Calculated properties

HfZr3N4 (Pm-3m) by r²SCAN -> conventional cell volume (8 atoms) 95.50 Å³
Zr2Te3 (R-3) by GGA-PBEsol -> unit cell volume (hexagonal axes, 30 atoms) 812.0 Å³, volume per atom 27.07 Å³
ε-Ag3Sn by PET-MAD-S 1.6 (machine-learned potential) -> cell volume V 150.9 Å³, number of formula units Z 2
Ba2La4Bi3N2 (I4/mmm) by r²SCAN+rVV10 -> unit-cell volume 700.5 Å³, number of atoms in the cell 22
Cs4BeAs2 (R-3m) by LDA -> unit cell volume (hexagonal axes, 21 atoms) 814.5 Å³, volume per atom 38.79 Å³
BaLaTe2 (R-3m) by GGA-PBE -> conventional cell volume (hexagonal axes) 459.1 Å³, number of formula units Z 3, volume per atom 38.26 Å³
CeRhAs (Pnma) by revPBE -> cell volume V (Z = 4) 247.8 Å³
Pd3Ag (P63/mmc) by SOGGA -> cell volume V 118.8 Å³, number of formula units Z 2
Ga2Al2PSb3 (R3m) by LDA -> unit-cell volume (hexagonal axes) 624.4 Å³, number of formula units Z 3
WMn (Cmm2) by MACE-MPA-0 (machine-learned potential) -> cell volume V 167.3 Å³, number of formula units Z 6, volume per atom 13.94 Å³
iron trigallide (P42/mnm) by r²SCAN-L -> unit cell volume 253.4 Å³, number of formula units Z 4
AuAsSe (Pca21) by r²SCAN+D4 -> unit cell volume (12 atoms) 281.3 Å³
Sc6As5Se (R3m) by r²SCAN -> volume of the conventional unit cell (hexagonal axes, 36 atoms) 744.5 Å³
InPb3 (R-3m) by r²SCAN -> volume of the conventional unit cell (hexagonal axes, 12 atoms) 360.7 Å³
tetragonal SnTiO3 (P4mm) by PET-OMAD-S (machine-learned potential) -> unit-cell volume 64.11 Å³, number of formula units Z 1, volume per atom 12.82 Å³
PbBr2 (Fm-3m) by GGA-PBEsol -> unit cell volume (Z = 4) 384.5 Å³, volume per atom 32.04 Å³
dimolybdenum carbide (P-31m) by PET-OMAD-S (machine-learned potential) -> unit cell volume (9 atoms) 109.9 Å³
YScAg6 (C2/m) by r²SCAN -> unit-cell volume (16 atoms) 305.8 Å³
In2HfS3 (P21/m) by HSE -> volume of the unit cell (Z = 2) 313.4 Å³
In4Br7 (R-3m) by r²SCAN+rVV10 -> unit-cell volume (hexagonal axes) 2256 Å³, number of formula units Z 6
FeBe5 (F-43m) by r²SCAN -> conventional cell volume (Z = 4) 202.3 Å³
V8Cd (I4/mmm) by PET-MAD-S 1.6 (machine-learned potential) -> volume of the unit cell 256.7 Å³, number of atoms in the cell 18, volume per atom 14.26 Å³
W3V2C5 (P-6m2) by HSE -> unit-cell volume 98.07 Å³, number of atoms in the cell 10
strontium azide (I422) by r²SCAN+rVV10 -> volume of the conventional unit cell (14 atoms) 203.6 Å³
SiB2CS2 (P3m1) by r²SCAN+rVV10 -> volume of the unit cell (18 atoms) 227.5 Å³, volume per atom 12.64 Å³
ScAlZrSe5 (C2/m) by r²SCAN+rVV10 -> cell volume 805.8 Å³, number of atoms in the cell 32
Ti3Cr3C2N4 (P3m1) by MACE-MPA-0 (machine-learned potential) -> unit cell volume (12 atoms) 106.3 Å³
B6NP5 (Pmm2) by GGA-PBEsol -> volume of the conventional unit cell 126.7 Å³, number of formula units Z 1
zirconium nitride (P-6m2) by MACE-MPA-0 (machine-learned potential) -> volume of the unit cell 24.83 Å³, number of atoms in the cell 2
(C4H5O2N3)(NH3) (P1) by r²SCAN+D4 -> volume of the conventional unit cell 153.9 Å³, number of atoms in the cell 18, volume per atom 8.550 Å³
yttrium nickel borocarbide (I4/mmm) by PET-OMat-S (machine-learned potential) -> unit cell volume 130.3 Å³, number of formula units Z 2
AlB2P2As (I-4m2) by LDA -> volume of the unit cell (12 atoms) 175.3 Å³